Simulation summary

formula, symmetry, system, theory, remark, result
V2CoNi, P4/mmm, -, r²SCAN, -, nearest-neighbour V–Co distance 2.54 Å; nearest-neighbour V–Ni distance 2.54 Å
MgB2F8, #12, "2D slab, 2 layers", rVV10, -, cleaving energy 0.3 J/m^2
TiSc2N3, #139, -, r²SCAN, -, SC gap 0.19 meV; relative spread of the superconducting gap 320 %; λ_L 47 nm; SC coherence length (ξ) 510 nm; renormalized Sommerfeld coefficient γ_0(1 + λ_ep) 4.6 mJ/(K² mol of formula units); DOS at E_F summed over both spin channels 0.22 per eV per atom
Cs4Na2BiP, P-6m2, -, HSE, -, calculated lowest direct bandgap 0.72 eV; calculated band gap including spin-orbit coupling 0.27 eV; calculated minimum direct band gap with spin-orbit coupling 0.27 eV
ZnCd4S5, #160, -, r²SCAN, -, root-mean-square displacement of Cd along one axis at 298 K 0.134 Å; root-mean-square displacement of Zn along one axis at 298 K 0.122 Å; root-mean-square displacement of S along one axis at 298 K 0.117 Å
Co3Ac4NaO12, #204, -, r2SCAN+U, -, asymmetry parameter η of the Ac EFG tensor 0.00
Mn3CrV4, #123, -, r²SCAN, -, magnetic moment at the Cr site 1.78 μ_B
FeAs4, #20, "P at the As position (PAs), site 8c at 0.22 0.48 0.7, in the growth that favours it most", r2SCAN with HSE06 band edges, -, ΔH_f (E_F = E_VBM + E_g/2) 0.25 eV
"Ta–Y–Hf–O glass (18.7 at.% Ta, 11.9 at.% Y, 1.6 at.% Hf and 67.8 at.% O)", -, -, r2SCAN+rVV10, a learned potential made the glass; this method failed its lab check; its conductivities tend to be low, AF thermal conductivity at 300 K 0.757 W/(m·K); D_th at 300 K 0.326 mm²/s
monoclinic Zn3Mo2O9 (101) on top of rhombohedral Al2O3 (01-12), -, -, r2SCAN+rVV10 with HSE06 band edges, -, valence band lineup (Zn3Mo2O9 measured from Al2O3) 0.431 eV; conduction band lineup (Zn3Mo2O9 measured from Al2O3) -3.36 eV
MoV3O6, #146, -, r2SCAN+U, -, D_calc 5.40 g/cm3; decomposition energy ΔE_d (compound minus competing phases) 14 meV per atom
PuCaLi2O6, #148, -, r2SCAN shifted to the HSE06 gap, -, refractive index for 589 nm light polarised normal to the c axis 2.36; refractive index along the c axis at 589 nm 2.17
Bi2Pt3Se2, #199, CB electrons, r2SCAN with spin–orbit coupling, "The undoped crystal's own electrons and holes change the coefficient by 10 μV/K or more up to 10²¹ per cm³ at 300 K, up to 10²¹ at 600 K and up to 10²¹ at 900 K, and the second set's often at heavier doping and lower temperature too. Those values hang on the overlap, and on giving electrons and holes the same relaxation time. r2SCAN can close a real gap. HSE06 gives these bands no gap", 900 K Seebeck coefficient when doped to 1e+18 carriers per cubic centimeter -13 uV/K; 900 K Seebeck coefficient when doped to 1e+19 carriers per cubic centimeter -13 uV/K; 900 K Seebeck coefficient when doped to 1e+20 carriers per cubic centimeter -12 uV/K; 900 K Seebeck coefficient when doped to 1e+21 carriers per cubic centimeter -5 uV/K
RhPdCuS4, #74, "(110) surface, Cu-terminated, with PdRhS4 beneath and, on the other side, PdRhS4-terminated, with Cu beneath", r²SCAN, -, avg. surface energy γ_s 0.86 J/m^2; directionally averaged mean tensile surface stress f -0.3 N/m
BeGeN2, #115, (112) surface, r2SCAN+rVV10, -, surface energy σ 2.5 J/m^2
InAuLaSr, #216, 197Au Mössbauer spectrum, r²SCAN, -, Mössbauer quadrupole splitting of gold 0.00 mm/s